DFT results

MgIrPtAl (F-43m, cubic); r2SCAN; interband ε2 (3 eV): 10; interband ε2 (5 eV): 5.4
Ti4ZnC2 (Cmcm, orthorhombic); r2SCAN; calculated band gap: 0.00 eV
CdI2-type VCl2 (P-3m1); r2SCAN + SOC; magnetic anisotropy constant: 0.034 MJ/m³
Ag5Au6Ga (Immm, orthorhombic); r2SCAN; reflectance (450 nm): 52 %; reflectance (550 nm): 78 %; reflectance (633 nm): 86 %; reflectance (650 nm): 87 %
Ir2AuBe3 (P4/mmm); r2SCAN; interband ε2 (0.5 eV): 33; interband ε2 (0.75 eV): 22; interband ε2 (1 eV): 28; interband ε2 (1.25 eV): 26; interband ε2 (1.5 eV): 14; interband ε2 (2 eV): 9.7
orthorhombic Cu3Ge; r2SCAN; electrons per atom (filled shells, Cu 3d): 9.8; band centre from the Fermi level (filled shells, Cu 3d): -3.44 eV; electrons per atom (filled shells, Ge 4s): 1.6; band centre from the Fermi level (filled shells, Ge 4s): -9.26 eV; electrons per atom (filled shells, Ge 4p): 3.5; band centre from the Fermi level (filled shells, Ge 4p): -4.35 eV
GdInAl2 (P4/mmm, tetragonal); HSE06; formation energy: -0.41 eV/atom
Zn5Al2S8 (I-4m2, tetragonal), n-type carriers; r2SCAN + SOC; highest power factor over relaxation time (300 K): 4.3 ×10¹⁰ W/(m K² s); highest power factor over relaxation time (600 K): 16 ×10¹⁰ W/(m K² s); highest power factor over relaxation time (900 K): 35 ×10¹⁰ W/(m K² s)
AlB2-type CrB2 (P6/mmm, hexagonal); HSE06+D3; Debye temperature: 1092 K [experiment: Debye temperature 690 K (calorimetric, low temperature, acoustic modes only convention, low-temperature heat capacity)]
AgCN4H4 (P-1, triclinic); r2SCAN+rVV10; hole mass (at 19° from the normal to the bc plane): 0.72 m_e; hole mass (at 13° from [111]): 1.4 m_e; hole mass (at 21° from [01−1]): 10 m_e
SrIrO3 (Cmcm, orthorhombic); r2SCAN; magnetic moment: 0.00 μB/atom
amorphous In75Zn25 oxide; r2SCAN+rVV10 (remark: a learned potential made the glass); density: 6.611 g/cm³; Young's modulus: 106.084 GPa; mean coordination of the cations: 5.254; mean bond length: 2.126 Å; formation energy: -1.724 eV/atom
ScZr (Cmcm, orthorhombic); r2SCAN; states at the Fermi level: 0.91 per eV per atom
CdTcF6 (R-3, rhombohedral); r2SCAN; effective density of valence states at 300 K: 7.1e+20 per cm³; distance to the next valence band of its spin: 0.00 eV; distance to the valence top of the other spin: 2.48 eV
Ba2CaUO6 (P21/c, monoclinic), (010)-oriented surface, t_film = 6.1 Å; mBEEF (remark: doubtful: it includes the strain energy of another functional's geometry); surface energy: 1.00 J/m2
spinel ZnMn2O4, temperature: 300 K; r2SCAN+U; cubic forces at classical thermal displacements percent of harmonic: 17; four phonon percent of heat carrying phonons scattering: 5; tunnelling percent of conductivity: 3